Simulation summary

r2SCAN+U run on Li₂ScPuO₆ (R3) finished: net magnetization = 0.0 μ_B/atom
r2SCAN+rVV10 run on KMn₂HTe₂ (P4/mmm) finished: net magnetization = 0.0 μ_B/atom
r2SCAN+rVV10 run on Cu27Se20 (R3m) finished: net magnetization = 0.0 μ_B/atom
r2SCAN+U+rVV10 run on NbMoBr₆Cl₄ (P1) finished: net magnetization = 0.1 μ_B/atom
rMS-RPBEl run on Rh₅Fe (P4/mmm) finished: net magnetization = 0.0 μ_B/atom
r2SCAN+rVV10 run on Ag₂CuVTe₄ (P4̄2m) finished: net magnetization = 0.0 μ_B/atom
r2SCAN+rVV10 run on Tl₂U₂HfSe₆ (C2/m) finished: net magnetization = 0.5 μ_B/atom
DFT-r2SCAN run on HfTaSi (I4/mmm) finished: net magnetization = 0.0 μ_B/atom
DFT-r2SCAN run on TiV₆Mo₅ (P3m1) (remark: the magnetic order is undecided) finished: net magnetization = 0.2 μ_B/atom
r2SCAN+rVV10 run on Cu₄AlP₂ (P3m1) finished: net magnetization = 0.0 μ_B/atom
r2SCAN+rVV10 run on Mn₁₁As₄Te₅ (Cmme) finished: net magnetization = 0.0 μ_B/atom
DFT-HSE06 run on yttrium hypocarbide electride (R3̄m) finished: net magnetization = 0.1 μ_B/atom
AM05 run on FePt₂Ni₈, (100)-oriented film, thickness: approx. 12 Å, indexing: ordered cell, substitution: Mn for outermost Pt finished: net magnetization = 1.1 μ_B/atom
DFT-r2SCAN run on Sc₁₁Zn₄Al₉ (Cmmm) finished: net magnetization = 0.0 μ_B/atom
DFT-HSE06 run on Ca₆TiO₈ (Fm3̄m) finished: net magnetization = 0.0 μ_B/atom
DFT-r2SCAN run on VRu, (110)-oriented film, about 13 Å thick, with copper in place of the outermost ruthenium finished: net magnetization = 0.6 μ_B/atom